HSE06+BSE predicts that cubic Rb4ClBr3 in Pm-3m (uniaxial ε_[110] = +2.4%, ε_⊥ = 0) has a BSE refractive index at 589 nm of 1.753. HSE06+BSE gives BiInO3 in Pna21 (+0.5% biaxial strain in the (010) plane) a BSE refractive index at 589 nm of 2.562. HSE06+BSE gives rhombohedral H4GeNCl3 in R3 (in the unit cell of H4SnNCl3) a BSE refractive index at 589 nm of 2.052. HSE06+BSE gives orthorhombic Ga2Al3N5 (gallium aluminum nitride) in Imm2 (under 5 GPa) a BSE refractive index at 589 nm of 2.297. HSE06+BSE predicts that NaYOsH6 in F-43m (at 4 GPa) has a BSE refractive index at 589 nm of 2.451. HSE06+BSE gives monoclinic K2GaInO4 (potassium gallium indium oxide) in P2/m a BSE refractive index at 589 nm of 1.991. G0W0+BSE predicts that orthorhombic LiZn2ScO4 (lithium zinc scandium oxide) in Aem2 has a BSE refractive index at 589 nm of 1.946. HSE06+BSE predicts that cubic Mg4SeO3 in Pm-3m has a BSE refractive index at 589 nm of 2.084. When MgGeO3 (phase not stated) is measured, the refractive index is 1.755 (at 589 nm, middle principal value). HSE06+BSE gives ilmenite-type MgGeO3 in R-3 a BSE refractive index at 589 nm of 1.905. HSE06+BSE predicts that Cs2RbIrH6 in Fm-3m has a BSE refractive index at 589 nm of 2.070.